Calculated properties

crystal	space group	case	theory	remark	result
Mg2Ca2GeSi	P4mm, No. 99	germanium vacancy (VGe)	r²SCAN with HSE06 band edges	further charges may be stable	transition level ε(+1/+2) measured from the VBM 0.45 eV; transition level ε(+1/+2) measured down from the CBM 0.04 eV; transition level ε(0/+1) measured from the VBM 0.48 eV; transition level ε(0/+1) measured down from the CBM 0.01 eV
Nb2Ba4TeO12	R3m, No. 160	nitrogen substituting for oxygen (NO), site 9b, x/a = 0.17, y/b = 0.83, z/c = 0.33	DD-RSH-CAM	further charges may be stable	transition level ε(-1/0) measured from the VBM 2.54 eV; transition level ε(-1/0) measured down from the CBM 3.12 eV
diamond cubic Si	-	chlorine interstitial adjacent to a substitutional selenium impurity (Cl_i–Se_Si)	DFT-r2SCAN	-	transition level ε(0/+1) measured from the VBM 0.73 eV
Sc3YO6	Ia-3, No. 206	nitrogen substituting for oxygen (NO)	DFT-HSE06	-	transition level ε(-1/0) measured from the VBM 2.20 eV; transition level ε(-1/0) measured down from the CBM 3.23 eV
Na2PdO2	Immm	interstitial H	DFT-HSE06	-	transition level ε(0/+1) measured from the VBM 1.74 eV; transition level ε(0/+1) measured down from the CBM 1.37 eV; transition level ε(-1/0) measured from the VBM 2.30 eV; transition level ε(-1/0) measured down from the CBM 0.81 eV
A-type La2O3	-	oxygen self-interstitial adjacent to aluminum substituting for lanthanum (O_i–Al_La)	PBE0	-	transition level ε(0/+1) measured from the VBM 1.47 eV; transition level ε(-2/0) measured from the VBM 2.38 eV
gallium-oxygen glass (40 at.% Ga and 60 at.% O)	-	oxygen vacancy (VO), mean across sites	DFT-r2SCAN	the same calculation in HSE06 failed its lab check; a learned potential made the glass	transition level ε(+1/+2) measured from the VBM 2.50 eV; transition level ε(0/+1) measured from the VBM 1.54 eV; transition level ε(-1/0) measured from the VBM 3.71 eV; transition level ε(-2/-1) measured from the VBM 3.03 eV; transition level ε(0/+2) measured from the VBM 2.12 eV; transition level ε(-2/0) measured from the VBM 3.37 eV
HfBa3F10	Cmcm, No. 63	fluorine self-interstitial (F_i)	r²SCAN with HSE06 band edges	-	transition level ε(0/+1) measured from the VBM 1.02 eV; transition level ε(0/+1) measured down from the CBM 7.93 eV; transition level ε(-1/0) measured from the VBM 1.65 eV; transition level ε(-1/0) measured down from the CBM 7.31 eV
β-WLa2O6	P2_12_12_1, No. 19	niobium substituting for tungsten (NbW), at (0.05, 0.73, 0.82), Wyckoff 4a	r²SCAN with HSE06 band edges	-	transition level ε(+2/+3) measured from the VBM 0.36 eV; transition level ε(+2/+3) measured down from the CBM 4.38 eV
Hf2Al2Ca2O9	Pbcn, No. 60	nitrogen substituting for oxygen (NO), 4c lattice site at (0, 0.48, 0.25) in reduced coordinates	DD-RSH-CAM	-	transition level ε(0/+1) measured from the VBM 3.01 eV; transition level ε(0/+1) measured down from the CBM 5.48 eV; transition level ε(-1/0) measured from the VBM 3.89 eV; transition level ε(-1/0) measured down from the CBM 4.61 eV
TaON	C2/m	N vacancy, site 4i at 0.05 0 0.86	r²SCAN with HSE06 band edges	further charges may be stable	transition level ε(+1/+3) measured from the VBM 2.41 eV; transition level ε(+1/+3) measured down from the CBM 0.96 eV
beta-BeO	-	cobalt substituting for beryllium (CoBe)	DFT-HSE06	-	transition level ε(-3/-2) measured from the VBM 8.98 eV; transition level ε(-3/-2) measured down from the CBM 0.15 eV
BaP3	C2/m, No. 12	hydrogen interstitial (H_i)	r²SCAN+rVV10 with HSE06 band edges	-	transition level ε(0/+1) measured from the VBM 1.14 eV; transition level ε(0/+1) measured down from the CBM 0.03 eV
B4 ZnO	-	nitrogen substituting for oxygen adjacent to nitrogen substituting for oxygen (NO–NO)	DFT-HSE06	-	transition level ε(-1/+2) measured from the VBM 1.80 eV; transition level ε(-1/+2) measured down from the CBM 0.73 eV; transition level ε(-2/-1) measured from the VBM 2.26 eV; transition level ε(-2/-1) measured down from the CBM 0.28 eV
Cu2AgPS4	I-42m, No. 121	chlorine substituting for sulfur (ClS)	DFT-HSE06	further charges may be stable	transition level ε(-1/+1) measured from the VBM 1.15 eV; transition level ε(-1/+1) measured down from the CBM 1.38 eV
RbTiO(PO4)	Pna21	Nb on Ti's site, site 4a at 0.13 0.5 0.57	DD-RSH-CAM	further charges may be stable	transition level ε(0/+1) measured from the VBM 4.70 eV
TlSbP2S6	P2_1, No. 4	selenium substituting for sulfur (SeS), at (0.17, 0.41, 0.52), Wyckoff 2a	r²SCAN+rVV10 with HSE06 band edges	further charges may be stable	transition level ε(0/+1) measured from the VBM 0.11 eV; transition level ε(0/+1) measured down from the CBM 2.52 eV
Ge2S3	Pnma, No. 62	germanium vacancy (VGe), 4c lattice site at (0.05, 0.25, 0.16) in reduced coordinates	r²SCAN+rVV10 with HSE06 band edges	further charges may be stable	transition level ε(-2/0) measured from the VBM 0.53 eV; transition level ε(-2/0) measured down from the CBM 0.46 eV
orthorhombic Bi2SiO5	Cmc2_1, No. 36	chlorine substituting for oxygen (ClO), site 8b, x/a = 0.25, y/b = 0.49, z/c = 0.22	DFT-HSE06	further charges may be stable	transition level ε(0/+1) measured from the VBM 4.02 eV; transition level ε(0/+1) measured down from the CBM 0.00 eV
MgZn2O3	Imm2	O vacancy, site 4d at 0 0.17 0.75	r²SCAN with HSE06 band edges	further charges may be stable	transition level ε(0/+2) measured from the VBM 1.71 eV; transition level ε(0/+2) measured down from the CBM 1.49 eV
Ba2LaBiO6	C2/m	Mn on Bi's site	DFT-HSE06	-	transition level ε(+2/+3) measured from the VBM 0.39 eV; transition level ε(+2/+3) measured down from the CBM 3.11 eV; transition level ε(+1/+2) measured from the VBM 0.40 eV; transition level ε(+1/+2) measured down from the CBM 3.09 eV; transition level ε(-1/+1) measured from the VBM 1.05 eV; transition level ε(-1/+1) measured down from the CBM 2.45 eV
InSc3S6	R3, No. 146	scandium vacancy (VSc), at (0, 0, 0), Wyckoff 3a	r²SCAN with HSE06 band edges	further charges may be stable	transition level ε(+1/+3) measured from the VBM 0.59 eV; transition level ε(+1/+3) measured down from the CBM 1.81 eV; transition level ε(-3/+1) measured from the VBM 1.04 eV; transition level ε(-3/+1) measured down from the CBM 1.36 eV
Li2TaNbO6	P4mm	O vacancy, site 1a at 0 0 0.71	r²SCAN with HSE06 band edges	further charges may be stable; The perfect crystal gains by a distortion that a defect or a carrier set off in another calculation, so it is probably unstable at 0 K, and these numbers are for the undistorted form	transition level ε(+1/+2) measured from the VBM 3.50 eV; transition level ε(+1/+2) measured down from the CBM 0.04 eV; transition level ε(0/+1) measured from the VBM 3.53 eV; transition level ε(0/+1) measured down from the CBM 0.01 eV
MgEr2Se4	Fd-3m, No. 227	calcium substituting for erbium (CaEr)	r²SCAN+rVV10 with HSE06 band edges	further charges may be stable; 4f levels left out	transition level ε(-1/0) measured from the VBM 0.28 eV; transition level ε(-1/0) measured down from the CBM 1.91 eV
TaAg3S4	P-43m, No. 215	silver-on-tantalum antisite defect (AgTa)	DFT-HSE06	further charges may be stable	transition level ε(-3/-2) measured from the VBM 2.53 eV; transition level ε(-3/-2) measured down from the CBM 0.25 eV
sinoite (Si2N2O)	-	oxygen-on-nitrogen antisite defect adjacent to a nitrogen-on-oxygen antisite defect (ON–NO)	DFT-HSE06	-	transition level ε(0/+1) measured from the VBM 1.12 eV; transition level ε(0/+1) measured down from the CBM 5.48 eV; transition level ε(-2/0) measured from the VBM 5.02 eV; transition level ε(-2/0) measured down from the CBM 1.59 eV
monoclinic ZrO2	P2_1/c, No. 14	niobium substituting for zirconium adjacent to germanium substituting for zirconium (NbZr–GeZr)	DFT-r2SCAN	-	transition level ε(+1/+2) measured from the VBM -0.27 eV; transition level ε(-1/+1) measured from the VBM 2.91 eV; transition level ε(-2/-1) measured from the VBM 3.60 eV; transition level ε(-3/-2) measured from the VBM 4.02 eV
GeSb2Te4	R3m	As on Ge's site	r²SCAN+rVV10 with HSE06 band edges	further charges may be stable	transition level ε(0/+1) measured from the VBM 0.40 eV; transition level ε(0/+1) measured down from the CBM 0.00 eV
silicon-oxygen glass (33.3 at.% Si and 66.7 at.% O)	-	phosphorus substituting for silicon (PSi), mean across sites	DFT-r2SCAN	the same calculation in HSE06 failed its lab check; a learned potential made the glass	transition level ε(0/+1) measured from the VBM 4.83 eV; transition level ε(-1/0) measured from the VBM 4.23 eV; transition level ε(-1/+1) measured from the VBM 4.53 eV
calcite-type ScBO3	-	germanium substituting for boron (GeB)	DFT-HSE06	-	transition level ε(-1/+1) measured from the VBM 4.48 eV; transition level ε(-1/+1) measured down from the CBM 1.82 eV
zircon-type ScPO4	I4_1/amd, No. 141	oxygen self-interstitial (O_i)	DD-RSH-CAM	-	transition level ε(0/+1) measured from the VBM 2.17 eV; transition level ε(0/+1) measured down from the CBM 6.70 eV; transition level ε(-2/0) measured from the VBM 5.02 eV; transition level ε(-2/0) measured down from the CBM 3.85 eV
AgK2Sb3O9	Pn-3, No. 201	oxygen vacancy (VO), 12f (0.61, 0.25, 0.25)	r²SCAN with HSE06 band edges	further charges may be stable	transition level ε(+1/+2) measured from the VBM 1.49 eV; transition level ε(+1/+2) measured down from the CBM 1.43 eV; transition level ε(0/+1) measured from the VBM 1.72 eV; transition level ε(0/+1) measured down from the CBM 1.20 eV